First-principles data

Crystal; Symmetry; Theory; Distance to the convex hull [meV atom⁻¹]; Cohesion energy [eV/atom]; Total density of states (TDOS) at EF [per eV per atom]; Unenhanced Sommerfeld coefficient γ [mJ/(mol K²)]; ρ_calc [g/cc]
LaYAsSe; R3m; r2SCAN+rVV10; 19; 5.64; 0.36; 3.40; 6.01